{"formula": "ZrNb₂ON₄", "sg": "Cmc2₁", "xc": "SCAN", "unit-cell volume [Å³]": 424.3, "number of atoms in the cell": 32}
{"formula": "CsRbAuCl", "sg": "R3m", "xc": "r²SCAN+D3(BJ)", "unit-cell volume (hexagonal axes, Z = 3) [Å³]": 490.7}
{"formula": "SrTl", "sg": "Pm3̄m", "xc": "GGA-PBE", "remark": "doubtful", "unit-cell volume [Å³]": 69.72, "number of atoms in the cell": 2, "volume per atom [Å³]": 34.86}
{"formula": "Ga₂In₂TeS₃Se₂", "sg": "P1", "xc": "MACE-MPA-0 (machine-learned potential)", "unit-cell volume [Å³]": 285.8, "number of atoms in the cell": 10, "volume per atom [Å³]": 28.58}
{"formula": "ZrCuAl₅", "sg": "P4/mmm", "xc": "r²SCAN", "unit-cell volume [Å³]": 116.1, "number of atoms in the cell": 7}
{"formula": "hcp Mg", "sg": "P63/mmc", "xc": "PBE+D2", "unit-cell volume (2 atoms) [Å³]": 41.64}
{"formula": "InGaAlP₃", "sg": "Cc", "xc": "LDA", "unit-cell volume [Å³]": 513.1, "number of atoms in the cell": 24}
{"formula": "TiSn₃SSe₇", "sg": "P3m1", "xc": "rVV10", "unit-cell volume [Å³]": 307.1, "number of formula units Z": 1}
{"formula": "MgPb₂ZnTe₄", "sg": "Pmm2", "xc": "WC", "unit-cell volume (8 atoms) [Å³]": 300.5}
{"formula": "Rb₃LaMo₂O₈", "sg": "P2₁", "xc": "r²SCAN+U", "unit-cell volume (Z = 2) [Å³]": 509.9}
{"formula": "Sr₅Ni₂Bi", "sg": "I4/mcm", "xc": "r²SCAN", "unit-cell volume [Å³]": 1062, "number of atoms in the cell": 32}
{"formula": "LuCo₂Ga₂", "sg": "I4/mmm", "xc": "GGA-PBEsol", "unit-cell volume [Å³]": 153.0, "number of formula units Z": 2}